crystal  symmetry  functional  CBM effective mass [m_e]
NaAg5Br6  C2/m  r²SCAN+rVV10  0.24